[DFT (PBE)] gadolinium manganite (Pnma, no. 62): spin moment per Gd atom = 6.80 Bohr magnetons, spin moment per Mn atom = 3.05 Bohr magnetons